Calculated properties

Formula  Space group  Functional  C<sub>44</sub> [GPa]  C<sub>55</sub> [GPa]  C<sub>66</sub> [GPa]  C<sub>14</sub> [GPa]  C<sub>15</sub> [GPa]  C<sub>16</sub> [GPa]
C14H10N2NiO4S4  P-1  r²SCAN+rVV10  17.7  34.3  14.8  -13.7  -21.7  1.4